Heusler Rh2MnSn (Fm-3m), (110) surface, ending in Rh2MnSn over Rh2MnSn / DFT-r2SCAN / outward relaxation of surface Rh atoms relative to the slab center: -0.15 Å / outward relaxation of surface Mn atoms relative to the slab center: 0.04 Å / outward relaxation of surface Sn atoms relative to the slab center: 0.15 Å
glassy Nb2O5, substitutional Bi impurity at the Nb site (Bi_Nb), ⟨…⟩ over sites / DFT-HSE06 (remark: this method failed its lab check; a learned potential made the glass) / (+/2−) charge transition level above the VBM: 1.91 eV / (+/2−) charge transition level below the CBM: 2.40 eV
Sc3Pt2Ga (P4/mmm) / DFT-PBEsol / wavenumber of the lowest-lying optical phonon at the Brillouin zone centre (negative if imaginary): 68.38 cm⁻¹
MgSnZn2O4 (Cm), neutral Zn vacancy (V_Zn) (site 2 of 2), 32-atom simulation cell, with respect to the elemental phases / r2SCAN+D3(BJ) / energy of formation: 0.8 eV
WMoRh6 (P-6m2) / DFT-PBEsol / K_0: 314 GPa
P4/mmm MnPt(001) on P63/mmc WSe2(0001) / r2SCAN+rVV10 (remark: this method failed a lab check: work of separation) / ideal work of separation: 1.12 J/m^2
FeI3 (P-31m) / DFT (LDA) (remark: doubtful) / average volume per atom: 28 Å3/atom
GaAlS2 (Pnma) / DFT-PBEsol / ΔH_f: -0.8 eV atom⁻¹
AgTe5 (Cm) / r2SCAN+rVV10 / Ag 4d projected DOS at the Fermi level (states/eV per Ag atom): 0.086 / Te 5s projected DOS at the Fermi level (states/eV per Te atom): 0.018 / Te 5p projected DOS at the Fermi level (states/eV per Te atom): 0.41
Ti5Ge3 (P63/mcm), Ir substituting for Ge, 1 in 12 / DFT-PBEsol / DOS near E_F (about ±0.4 eV): 0.816 states/eV per atom
cubic Y2O3, complex of a substitutional N impurity at the O site and a substitutional Hf impurity at the Y site (N_O–Hf_Y) / PBE0 (remark: Hf_Y–N_O(+5) may not be converged) / complex binding energy for Hf_Y^{•} + N_O^{••••} → (Hf_Y-N_O)^{•••••} (positive if bound): -0.94 eV
K2Mg2BiSb (P4mm) / r2SCAN shifted to the HSE06 gap with spin–orbit coupling / zero-frequency electronic refractive index: 2.86 / electronic contribution to the dielectric constant: 8.15 / refractive index n (λ = 589 nm): 3.51 / double refraction at long wavelengths: 0.116 / birefringence value (Δn) at λ = 589 nm: 0.181 / threshold energy for direct absorption of 1 per micrometer: 1.33 eV
Sc2WO6 (P42/mnm), interstitial H / DD-RSH-CAM (remark: further charges may be stable) / (+/0) charge transition level above the VBM: 3.77 eV / (+/0) charge transition level below the CBM: 1.10 eV
NaMn(SO4)2 (P-1) / DFT-HSE06 / largest unsigned sphere-projected magnetic moment among manganese sites: 3.35 μ_B
AlAu3O6 (P-1) / DD-PBE0 / theoretical direct gap E_g,dir: 2.248 eV
BeHg2Te3 (P3m1) / PET-MAD-S 1.6 (machine-learned potential) / wavenumber of the lowest-lying optical phonon at the Brillouin zone centre (negative if imaginary): 20.37 cm⁻¹ / orientation-averaged phonon thermal conductivity at room temperature: 0.997 W/mK / in-plane (⊥ c) lattice thermal conductivity at room temperature: 1.108 W/mK / c-axis κ_lat at room temperature: 0.775 W/mK / average lattice thermal conductivity of the isotopically pure crystal at room temperature: 1.002 W/mK